With r2SCAN+U+rVV10, we obtain for Fr3NaMn2Cl8 (space group P-3m1, #164) an average partial charge on francium by Bader partitioning of 0.89 e, an average partial charge on sodium by Bader partitioning of 0.88 e, an average partial charge on manganese by Bader partitioning of 1.40 e and an average partial charge on chlorine by Bader partitioning of -0.79 e.
With r2SCAN meta-GGA, we obtain for TiRhAu2 (space group P4/nmm, #129) a shear modulus of 54.5 GPa, an elastic modulus (E) of 148 GPa, a negative ratio of transverse to axial strain of 0.36, a theoretical density of 14.2 g/cc, a bulk modulus B of 176 GPa and a universal anisotropic index of 1.1.
Calculations on the neutral V_{S} defect (next to 1 Hf, 1 Sn and 1 Zr) in HfZrSn2S8 (space group C2/m, #12) (24-atom cell, chemical potentials of the pure elements) with r2SCAN meta-GGA yield a formation energy E_f of 1.96 eV.
Calculations on Rb2CuV2O4(PO4)2 (space group P2_1/c, #14) with r2SCAN meta-GGA (remark: without LO-TO splitting) yield an ω_max(Γ) of 1141 cm^-1.
With r2SCAN meta-GGA, we obtain for SrMg2Ga4 (space group Immm, #71) a product of resistivity and electron mean free path along the least favourable axis of 23.1 ×10⁻¹⁶ Ω m².
With r2SCAN meta-GGA, we obtain for ZrTiC (space group Imma) a theoretical density of 5.43 g/cc, a formation energy ΔEcp relative to the most competing phases of 35 meV atom⁻¹, a cohesive energy of the solid of 6.70 eV per atom and a Fermi-level density of states of 0.34 per eV per atom.
With HSE06 hybrid DFT, we obtain for Ba3PtAu2Sb3 (space group R32) (on the lattice of Ba3PtAu2As3) a calculated Eg of 0.00 eV.
Calculations on the Ag_{Nb} defect in a-Nb28.57O71.43 (site average) with HSE06 hybrid DFT (remark: this method failed its lab check; a learned potential made the glass) yield a (0/−) acceptor level above the valence band of 1.68 eV, a (0/−) acceptor level below the conduction band of 2.63 eV, a (−/2−) double acceptor level above the valence band of 2.18 eV, a (−/2−) double acceptor level below the conduction band of 2.13 eV, a (2−/3−) triple acceptor level above the valence band of 1.95 eV and a (2−/3−) triple acceptor level below the conduction band of 2.36 eV.
Calculations on HgIn2Te2 (space group Ibam, #72) with HSE06 hybrid DFT yield a calculated Eg of 0.00 eV.
Calculations on Mg9Si5 (space group R-3c) with r2SCAN meta-GGA yield a mh (∥ ab) of 1.1 m0 and a c-axis hole effective mass of 0.11 m0.
With r2SCAN+D4, we obtain for dolomite-type SrMgC2O6 a calculated Eg of 5.74 eV.
With r2SCANh, we obtain for ZnTiMoO6 (space group Pbcn) a calculated Eg of 3.64 eV.
Calculations on CsCa(N3)3·H2O (space group P-1, #2) with r2SCAN shifted to the HSE06 gap yield a refractive index n for 589 nm light polarised at 20° to the c axis of 1.50, a refractive index at 589 nm for light polarized at 43° to a of 1.63 and a n (λ = 589 nm, E at 32° to b) of 2.19.
With r2SCAN meta-GGA, we obtain for HfTi3In2C2 (space group P3m1) a Hf 5d orbital occupancy per atom of 3.0, a Ti 3d orbital occupancy per atom of 2.8, an occupied Ti 3d band center relative to the Fermi level of -2.19 eV, an In 5s orbital occupancy per atom of 1.2, an occupied In 5s band center relative to the Fermi level of -5.41 eV and an In 5p orbital occupancy per atom of 2.3.
With r2SCAN+U, we obtain for Cs3UF8 (space group P63mc) an average partial charge on cesium by Bader partitioning of 0.93 e, an average partial charge on uranium by Bader partitioning of 3.17 e and an average partial charge on fluorine by Bader partitioning of -0.74 e.
With r2SCAN meta-GGA, we obtain for a (1 1 0)-oriented surface of Ti3IrO (space group Cmcm, #63) a surface energy σ of 2.22 J/m2.